At the PET-OMat-S (machine-learned potential) level, MnFe2Si (space group Fm-3m) shows a conventional cell volume of 173.7 Å³, a number of formula units Z of 4 and a volume per atom of 10.85 Å³.
According to PET-OMat-S (machine-learned potential), ZrTi6C2N5 (space group Cm) has a conventional cell volume (Z = 2) of 286.0 Å³.